According to G0W0 from r2SCAN, In₃Se₄ [No. 166] (start: r²SCAN) has an excited-electron lifetime at 2 eV from one-shot GW of 4.4 fs, a G0W0 electron inelastic mean free path at 2 eV of 1.8 nm, a G0W0 quasiparticle lifetime of holes 2 eV below the Fermi level of 13.3 fs, an inelastic scattering length of holes at 2 eV in the G0W0 approximation of 5.4 nm and a G0W0 electron inelastic mean free path at 5 eV of 1.2 nm.
At the G0W0 from r2SCAN level, SbTe₂ [No. 164] shows an excited-electron lifetime at 2 eV from one-shot GW of 13.1 fs, a G0W0 electron inelastic mean free path at 2 eV of 6.8 nm, a G0W0 electron inelastic mean free path at 5 eV of 2.1 nm, a G0W0 quasiparticle lifetime of holes 2 eV below the Fermi level of 2.7 fs and an inelastic scattering length of holes at 2 eV in the G0W0 approximation of 2.1 nm.
At the G0W0 from r2SCAN level, Mo₂Si [No. 140] shows an excited-electron lifetime at 2 eV from one-shot GW of 5.6 fs, a G0W0 electron inelastic mean free path at 2 eV of 1.9 nm, a G0W0 electron inelastic mean free path at 5 eV of 0.8 nm, a G0W0 quasiparticle lifetime of holes 2 eV below the Fermi level of 5.8 fs and an inelastic scattering length of holes at 2 eV in the G0W0 approximation of 2.1 nm.
According to G0W0 from r2SCAN, Sb₅Te₄ [No. 164] (start: r²SCAN) has an excited-electron lifetime at 2 eV from one-shot GW of 6.7 fs, a G0W0 electron inelastic mean free path at 2 eV of 4.7 nm, a G0W0 quasiparticle lifetime of holes 2 eV below the Fermi level of 12.7 fs, an inelastic scattering length of holes at 2 eV in the G0W0 approximation of 8.3 nm and a G0W0 electron inelastic mean free path at 5 eV of 2.0 nm.